Simulation summary

| formula | symmetry | method | result |
|---|---|---|---|
| YTi3 | P6_3/mmc, hexagonal | r2SCAN | unit cell volume (8 atoms) 167.9 Å³; volume per atom 20.99 Å³ |
| Mg2SiO4 | Pmma, orthorhombic | r2SCAN | unit cell volume 137.9 Å³; number of atoms in the cell 14 |
| MgTe | F-43m, cubic | PET-OMAD-S (machine-learned potential) | cell volume V 266.8 Å³; number of formula units Z 4 |
| antifluorite K2S | - | PET-OMAD-S (machine-learned potential) | unit cell volume (12 atoms) 394.6 Å³ |
| Cu5S3Se2 | R3m, rhombohedral | MACE-MPA-0 (machine-learned potential) | unit cell volume (hexagonal axes) 576.1 Å³; number of atoms in the cell 30; volume per atom 19.20 Å³ |
| SrAg2Al2 | I4/mmm, tetragonal | WC | unit-cell volume 219.8 Å³; number of formula units Z 2; volume per atom 21.98 Å³ |
| Zr3Fe4Si4 | Immm | r2SCAN | volume of the unit cell 324.3 Å³; number of atoms in the cell 22 |
| Hf2ZrRu3Co3Al3 | Imm2 | HSE06 | cell volume V (24 atoms) 342.6 Å³; volume per atom 14.28 Å³ |
| Ca3Ga3Sn2VO14 | P321 | PET-OMAD-S+D3(BJ) (machine-learned potential) | cell volume V 287.2 Å³; number of atoms in the cell 23; volume per atom 12.49 Å³ |
| WMo | P4/nmm | PET-OMAD-S (machine-learned potential) | unit cell volume 62.08 Å³; number of formula units Z 2; volume per atom 15.52 Å³ |
| alpha-Ta | - | MS2 | unit cell volume (2 atoms) 35.28 Å³ |
| Ga2TeS | P3m1, trigonal | rev-vdW-DF2 | cell volume 126.7 Å³; number of formula units Z 1; volume per atom 31.67 Å³ |
| TiPdSi | Pnma | HSE06 | volume of the unit cell (12 atoms) 174.6 Å³ |
| TiTaFe4Al2 | P4/mmm | r2SCAN | cell volume V (Z = 1) 98.88 Å³; volume per atom 12.36 Å³ |
| rock-salt GaP | Fm-3m, cubic | PBEsol | conventional cell volume (Z = 4) 131.7 Å³ |
| CaZnO2 | P3m1, trigonal | PET-OMat-S (machine-learned potential) | unit cell volume 144.2 Å³; number of atoms in the cell 12 |